First-principles data

Calculations on Y6Si2Te3S (C2/m) with r2SCAN+rVV10 yield an energy above the hull (EAH) of 19 meV atom⁻¹, a cohesive energy E_c of 5.41 eV/atom, a N(E_F) of 0.33 per eV per atom, a bare electronic specific heat coefficient γ of 9.4 mJ/(mol K²), a theoretical density of 5.27 g/cm^3 and a formation energy E_f calculated with spin–orbit coupling (SOC) of -1.549 eV/atom.

Calculations on Co2HfGe2 (I4/mmm) with PBEsol+DMFT yield an electronic heat capacity coefficient of 10.070 mJ/(mol K²).